GGA-PBE predicts that monoclinic Au9 Hg1 Sn2 in C2, monoclinic has a unit cell volume of 464.3 Å³ and a number of atoms in the cell of 24.

GGA-PBE predicts that B4 magnesium selenide has a unit cell volume (4 atoms) of 107.5 Å³.

r²SCAN predicts that monoclinic Hf5 Mn1 N6 in C2/m, monoclinic has a unit cell volume of 275.8 Å³, a number of formula units Z of 2 and a volume per atom of 11.49 Å³.

GGA-PBE predicts that CsNaPt in Pnma has a unit cell volume (Z = 4) of 382.9 Å³.

r²SCAN predicts that rhombohedral Al3 Ga1 Mg2 O8 in R-3m, rhombohedral has a unit cell volume (hexagonal axes) of 405.8 Å³ and a number of atoms in the cell of 42.

GFN1-xTB (tight binding) predicts that orthorhombic Al1 B3 N4 in Imm2, orthorhombic (remark: doubtful: it relaxed to a cell whose proportions differ from the given one's by over 8%) has a unit cell volume of 184.8 Å³, a number of formula units Z of 2 and a volume per atom of 11.55 Å³.

AM05 predicts that LaCuOSe in P4/nmm has a unit cell volume (Z = 2) of 139.8 Å³ and a volume per atom of 17.48 Å³.

r²SCANh predicts that scheelite YLF has a unit cell volume of 283.9 Å³ and a number of formula units Z of 4.

r²SCAN gives orthorhombic La1 Pd2 Te2 in Pnma, orthorhombic a unit cell volume of 495.0 Å³, a number of atoms in the cell of 20 and a volume per atom of 24.75 Å³.

r²SCAN predicts that orthorhombic Ba2 Cd1 F2 Li2 Te3 in Imm2, orthorhombic has a unit cell volume (20 atoms) of 538.0 Å³.

optPBE-vdW predicts that orthorhombic Cl5 Cs1 K1 Ni1 in Imm2, orthorhombic has a unit cell volume of 486.1 Å³ and a number of atoms in the cell of 16.

r²SCAN gives Hf2Ga2C in R-3m a unit cell volume (hexagonal axes, Z = 3) of 259.9 Å³.

r²SCAN gives orthorhombic Pb5 S1 Se4 in Immm, orthorhombic a unit cell volume of 578.1 Å³ and a number of atoms in the cell of 20.

Stillinger-Weber (force field) gives Cd4S3Se in R3m a unit cell volume (hexagonal axes, 48 atoms) of 1225 Å³.

HSE12s gives tetragonal In2 Rh3 Ti1 in P4/mmm, tetragonal a unit cell volume (6 atoms) of 94.33 Å³ and a volume per atom of 15.72 Å³.

r²SCAN+rVV10 predicts that trigonal Mo2 Se3 Te1 in P3m1, trigonal has a unit cell volume of 130.8 Å³ and a number of formula units Z of 1.